DFT results

1. InAsSe (#62), Se vacancy defect, growth conditions giving the lowest defect formation energy: r2SCAN+rVV10 with HSE06 band edges E_f(q = +2, EF = E_VBM) 1.28 eV, E_f(q = 0, EF = E_VBM) 1.18 eV, E_f(q = -1, EF = E_VBM) 2.94 eV, E_f(q = -2, EF = E_VBM) 4.51 eV
2. I4/mmm Sr2TiO4(001) on P-3m1 AgScSe2(10-12): r2SCAN+rVV10 with HSE06 band edges valence band discontinuity ΔEv (positive if higher in the film) -2.98 eV, conduction band discontinuity ΔEc (positive if higher in the film) -0.80 eV
3. NaCl-type CeN: BEEF-vdW lattice parameter a 5.116 angstrom; vs measured: a = 5.022 Å (rocksalt)
4. holmium rhodium boride HoRh₃B₂ (#191): r2SCAN meta-GGA shear modulus G 115 GPa, modulus of elasticity in tension 295 GPa, lateral contraction ratio ν 0.29, mass density 10.6 g/cm³, inverse volume compressibility 229 GPa, AU 0.24
5. magnesium manganese niobium oxide Mg₂MnNb₂O₈ (#15): r2SCAN+U me* at 9° from the ab-plane normal 3.4 mₑ, electron effective mass in a direction tilted 9 degrees from the a axis 9.3 mₑ
6. intermetallic Sc₃Mg₂Tc (#164): r2SCAN meta-GGA cell volume per atom 20.3 A^3/atom
7. Mg₄CsPAs₂ (#123), at a pressure of 1.5 GPa: DFT-LDA lowest zone-center optical phonon frequency (negative if imaginary) 57.11 1/cm
8. ordered Ba₀.₇₅Ca₀.₂₅S (#123): r2SCAN meta-GGA cell volume per atom 30.9 A^3/atom